[DFT (r2SCAN)] ditantalum silicide in I4/mcm, neutral tantalum vacancy, Ta-rich: unrelaxed formation energy E_f = 3.66 eV, net moment change = 0.0 μB
[r2SCAN+rVV10] Al2SbP in I-42d, neutral aluminum vacancy, Al-rich: unrelaxed formation energy E_f = 4.15 eV, net moment change = 0.9 μB
[r2SCAN+U] MnH2CPO6 in C2/m, neutral C vacancy, C-rich: unrelaxed formation energy E_f = 8.46 eV, net moment change = 0.0 μB
[DFT (r2SCAN)] AlB2-type scandium diboride in P6/mmm, neutral scandium vacancy, Sc-rich: unrelaxed formation energy E_f = 5.38 eV, net moment change = 0.0 μB
[DFT (r2SCAN)] Ba3SrBiO6 in R-3, neutral bismuth vacancy, site 3b at 0 0 0.5, Bi-rich: unrelaxed formation energy E_f = 5.66 eV, net moment change = 1 μB
[r2SCAN+rVV10] MgHg3S4 in P-43m, neutral sulfur vacancy, S-rich: unrelaxed formation energy E_f = 2.82 eV, net moment change = 0.0 μB
[r2SCAN+rVV10] Ba2SiSe4 in P21/m, neutral selenium vacancy, site 4f at 0.01 0.51 0.28, Se-rich: unrelaxed formation energy E_f = 3.17 eV, net moment change = 0.0 μB
[DFT (r2SCAN)] Mo5Al22 in Fdd2, neutral aluminum vacancy, site 16b at 0.02 0.24 0.58, Al-rich: unrelaxed formation energy E_f = 2.21 eV, net moment change = 0.0 μB